{"compound": "AlC4Ti8", "space_group": "I4/m, tetragonal", "method": "r2SCAN", "energy above hull [meV/atom]": 34, "cohesive energy [eV/atom]": 6.25, "states at Fermi level [per eV per atom]": 0.59, "unenhanced Sommerfeld coefficient [mJ/(mol K²)]": 18.1, "density [g/cm³]": 4.36}
{"compound": "AsFeNi6", "space_group": "P4/mmm, tetragonal", "method": "r2SCAN", "energy above hull [meV/atom]": 40, "cohesive energy [eV/atom]": 4.55, "states at Fermi level [per eV per atom]": 0.77, "unenhanced Sommerfeld coefficient [mJ/(mol K²)]": 14.48, "density [g/cm³]": 9.05}
{"compound": "AlGe2LaPt", "space_group": "I4mm, tetragonal", "method": "r2SCAN", "energy above hull [meV/atom]": 79, "cohesive energy [eV/atom]": 5.05, "states at Fermi level [per eV per atom]": 0.38, "unenhanced Sommerfeld coefficient [mJ/(mol K²)]": 4.45, "density [g/cm³]": 8.34, "formation energy with spin-orbit coupling [eV/atom]": -0.849}
{"compound": "As2BaPd2Y", "space_group": "P-3m1, trigonal", "method": "r2SCAN", "energy above hull [meV/atom]": 0.0, "cohesive energy [eV/atom]": 4.56, "states at Fermi level [per eV per atom]": 0.23, "unenhanced Sommerfeld coefficient [mJ/(mol K²)]": 3.24, "density [g/cm³]": 7.08}
{"compound": "rhombohedral AlBiO3", "method": "PBEsol", "lowest optical phonon at the zone centre (negative if imaginary) [cm⁻¹]": 83.73, "mean linear thermal expansion coefficient at 300 K [10⁻⁶/K]": 6.508, "mean Grüneisen parameter at 300 K": 0.931, "heat capacity at constant pressure at 300 K [J/(mol K)]": 96.50, "entropy at 298.15 K [J/(mol K)]": 100.55}
{"compound": "AuBaF6", "space_group": "P-1, triclinic", "method": "r2SCAN", "vibrational entropy (50 K) [J/(mol K)]": 27.2, "vibrational entropy (100 K) [J/(mol K)]": 78.4, "vibrational entropy (200 K) [J/(mol K)]": 165.6, "vibrational entropy (298 K) [J/(mol K)]": 231.2, "vibrational entropy (600 K) [J/(mol K)]": 360.0, "vibrational entropy (1000 K) [J/(mol K)]": 459.2}
{"compound": "MgRhCuSn", "space_group": "F-43m", "method": "r2SCAN", "energy above hull [meV/atom]": 89, "cohesive energy [eV/atom]": 3.90, "states at Fermi level [per eV per atom]": 0.39, "unenhanced Sommerfeld coefficient [mJ/(mol K²)]": 3.64, "density [g/cm³]": 8.19, "formation energy with spin-orbit coupling [eV/atom]": -0.318}
{"compound": "CoNi5", "space_group": "P4/mmm, tetragonal", "method": "PBEsol+DMFT", "electronic heat capacity coefficient γ [mJ/(mol K²)]": 127.80}
{"compound": "RhTe4Y5", "space_group": "I4/mmm, tetragonal", "method": "r2SCAN+rVV10", "energy above hull [meV/atom]": 67, "cohesive energy [eV/atom]": 5.15, "states at Fermi level [per eV per atom]": 0.47, "unenhanced Sommerfeld coefficient [mJ/(mol K²)]": 11.1, "density [g/cm³]": 6.29, "formation energy with spin-orbit coupling [eV/atom]": -1.386}
{"compound": "AgAu4Zn4", "space_group": "I4/m, tetragonal", "method": "r2SCAN", "energy above hull [meV/atom]": 75, "cohesive energy [eV/atom]": 2.63, "states at Fermi level [per eV per atom]": 0.26, "unenhanced Sommerfeld coefficient [mJ/(mol K²)]": 5.49, "density [g/cm³]": 13.22, "formation energy with spin-orbit coupling [eV/atom]": -0.142}
{"compound": "Ge4Ni3PtSr2", "space_group": "P-4m2, tetragonal", "method": "r2SCAN", "energy above hull [meV/atom]": 49, "cohesive energy [eV/atom]": 4.44, "states at Fermi level [per eV per atom]": 0.52, "unenhanced Sommerfeld coefficient [mJ/(mol K²)]": 12.3, "density [g/cm³]": 7.82, "formation energy with spin-orbit coupling [eV/atom]": -0.563}
{"compound": "Ag2AuCu", "space_group": "P4mm, tetragonal", "method": "r2SCAN", "energy above hull [meV/atom]": 50, "cohesive energy [eV/atom]": 3.27, "states at Fermi level [per eV per atom]": 0.27, "unenhanced Sommerfeld coefficient [mJ/(mol K²)]": 2.52, "density [g/cm³]": 12.44, "formation energy with spin-orbit coupling [eV/atom]": -0.007}